First-principles data

Cu₃OI (space group Pm3̄m) by DFT (PBEsol) → cell volume 71.90 Å³, number of formula units Z 1
Sc₃Zn₂Al₆Ge (space group Pmmm) by DFT (PBEsol) → cell volume V (Z = 1) 198.5 Å³, volume per atom 16.54 Å³
HgGaAl₄Se₈ (space group F4̄3m) by DFT (PBE) → conventional cell volume 1326 Å³, number of atoms in the cell 56
Au₂SiSb (space group R3̄m) by DFT (r2SCAN) → unit cell volume (hexagonal axes) 241.9 Å³, number of atoms in the cell 12, volume per atom 20.16 Å³
Pb2MgTeO6 (space group Fm-3m) by hybrid DFT (HSE06) → unit cell volume (40 atoms) 507.2 Å³
Sc(NH₃)Cl₃ (space group P1̄) by r²SCAN+rVV10 → unit cell volume 529.6 Å³, number of formula units Z 4
Hg₂Mg₄Se₃Te₃ (space group P3m1) by PET-MAD-S 1.6 (machine-learned potential) → unit cell volume (12 atoms) 368.9 Å³
LaSc₂S₄Br (space group P4/mmm) by DFT (r2SCAN) → unit cell volume 236.1 Å³, number of formula units Z 1
triclinic cupric tungstate by PET-OMat-S (machine-learned potential) → unit-cell volume 141.8 Å³, number of atoms in the cell 12
hexagonal niobium disilicide by PET-MAD-S 1.6 (machine-learned potential) → unit-cell volume (Z = 3) 130.3 Å³
hafnium(IV) selenide (space group I4̄2d) by PET-MAD-S 1.6+D3(BJ) (machine-learned potential) → unit-cell volume (12 atoms) 378.8 Å³, volume per atom 31.57 Å³
alpha-dimagnesium tricarbide by r²SCAN+rVV10 → cell volume V 124.5 Å³, number of formula units Z 2
Ni₃As (space group I4̄) by DFT (r2SCAN) → unit cell volume 374.4 Å³, number of atoms in the cell 32
Li₂B₂Se₅ (space group C2/c) by r²SCAN+rVV10 → unit cell volume (36 atoms) 658.1 Å³
Sr5Se2S2Te (space group Cm) by DFT (PBEsol) → volume of the unit cell 595.1 Å³, number of formula units Z 2, volume per atom 29.75 Å³
Nb9Se (space group Cmcm) by r²SCAN+rVV10 → volume of the conventional unit cell 712.4 Å³, number of atoms in the cell 40
YInSnMoS₈ (space group I4̄m2) by PET-MAD-S 1.6 (machine-learned potential) → unit cell volume (24 atoms) 607.4 Å³
LiNbO3 (space group Pnma) by SevenNet-l3i5 (machine-learned potential) → cell volume V (20 atoms) 217.9 Å³
Ti2N (space group P-31m) by LAK → volume of the conventional unit cell 113.2 Å³, number of formula units Z 3
YAuH₂F₂ (space group R3m) by PBE+D3(BJ) → unit cell volume (hexagonal axes, Z = 3) 277.0 Å³
Co₂NiCu (space group C2/m) by PET-OMat-S (machine-learned potential) → conventional cell volume 88.47 Å³, number of atoms in the cell 8
La₂AgSi (space group Pmmm) by optB88-vdW → unit cell volume 105.8 Å³, number of formula units Z 1
Ta₄ReWTiMn (space group Pmm2) by DFT (PBEsol) → cell volume V 379.8 Å³, number of formula units Z 3
Ca₃Al (space group P6₃/mmc) by DFT (r2SCAN) → volume of the conventional unit cell (8 atoms) 254.2 Å³
YSc2Sn (space group Cmcm) by DFT (r2SCAN) → cell volume V 420.8 Å³, number of atoms in the cell 16
Cs₃Gd₂Cl₉ (space group P3̄m1) by r²SCAN+rVV10 → cell volume V 450.2 Å³, number of atoms in the cell 14
CdZnCl4 (space group I-4) by r²SCAN+rVV10 → volume of the unit cell (12 atoms) 314.4 Å³, volume per atom 26.20 Å³
Mo2Ir3Pt3 (space group Pm) by DFT (PBEsol) → cell volume (8 atoms) 116.8 Å³, volume per atom 14.61 Å³
Y4Ti4Pb3Ge (space group I4mm) by HSE03 (remark: doubtful) → unit cell volume (Z = 2) 571.9 Å³, volume per atom 23.83 Å³
ZnCd₄S₂Te₃ (space group R3m) by DFT-LDA → cell volume (hexagonal axes) 853.4 Å³, number of atoms in the cell 30
Ge2Si (space group P3m1) by rSCAN → volume of the unit cell (Z = 2) 131.2 Å³
LaAlCO (space group R3̄m) by hybrid DFT (HSE06) → conventional cell volume (hexagonal axes, Z = 6) 367.0 Å³